[DFT (r2SCAN)] Hf2Zn in I4/mmm, (100) surface, 9.6 Å film: work function φ = 3.59 eV
[r2SCAN+rVV10] Au2SbAsTe2 in Cc: formation energy = -0.08 eV per atom